First-principles data

r2SCAN+rVV10 shifted to the HSE06 gap run on RbCdBr3 (Pnma) finished: refractive index at 589 nm for light polarized along a = 1.91, refractive index along the b axis at 589 nm = 1.92, refractive index at 589 nm for light polarized along c = 1.92
r2SCAN+rVV10 shifted to the HSE06 gap run on YInS3 (Ama2) finished: refractive index at 589 nm for light polarized along a = 2.42, refractive index along the b axis at 589 nm = 2.32, refractive index at 589 nm for light polarized along c = 2.47
r2SCAN+U shifted to the HSE06 gap run on orthorhombic LiCoPdO4 (Imma) finished: refractive index at 589 nm for light polarized along a = 2.61, refractive index along the b axis at 589 nm = 2.75, refractive index at 589 nm for light polarized along c = 2.76
r2SCAN+rVV10 shifted to the HSE06 gap run on orthorhombic Ca2ZnBiSb (Pmmn) finished: refractive index at 589 nm for light polarized along a = 5.04, refractive index along the b axis at 589 nm = 5.59, refractive index at 589 nm for light polarized along c = 4.58
r2SCAN shifted to the HSE06 gap run on triclinic TiNbSbO6 (P-1) finished: index of refraction at 37° to the a-axis for a wavelength of 589 nm = 2.39, n (λ = 589 nm, E at 26° to c) = 2.43, RI at 589 nm (vibration direction 39° from b) = 2.52
r2SCAN+U shifted to the HSE06 gap run on monoclinic CoGa2GeO6 (C2/c) finished: index of refraction at 5° to the a-axis for a wavelength of 589 nm = 1.93, refractive index along the b axis at 589 nm = 1.96, refractive index approximately perpendicular to (001) at a wavelength of 589 nm = 1.96
r2SCAN+rVV10 shifted to the HSE06 gap run on triclinic C18H20N2NiO4 (P-1) finished: RI at 589 nm (vibration direction 26° from b) = 1.57, n (λ = 589 nm, E at 14° to c) = 1.94, index of refraction at 37° to the a-axis for a wavelength of 589 nm = 2.20
r2SCAN+U shifted to the HSE06 gap run on rhombohedral TlBi2NiO6 (R3) finished: ordinary refractive index at 589 nm = 3.02, refractive index at 589 nm for light polarized along c = 2.45
r2SCAN shifted to the HSE06 gap run on tetragonal In2SiClF5 (I4mm) finished: ordinary refractive index at 589 nm = 1.87, refractive index at 589 nm for light polarized along c = 1.84
r2SCAN+rVV10 shifted to the HSE06 gap run on KBaCuBr4 (P21/m) finished: refractive index along the b axis at 589 nm = 1.83, n (λ = 589 nm, E at 39° to c) = 1.86, index of refraction at 20° to the a-axis for a wavelength of 589 nm = 1.87
r2SCAN+rVV10 shifted to the HSE06 gap run on monoclinic Hg2Sb3Br (C2/c) finished: n (λ = 589 nm, E at 10° to c) = 4.45, refractive index nearly perpendicular to (100) at a wavelength of 589 nm = 4.80, refractive index along the b axis at 589 nm = 5.03
r2SCAN+rVV10 shifted to the HSE06 gap run on monoclinic C8H17N3O5 (P21) finished: refractive index along the b axis at 589 nm = 1.56, n (λ = 589 nm, E at 46° to c) = 1.58, index of refraction at 34° to the a-axis for a wavelength of 589 nm = 1.62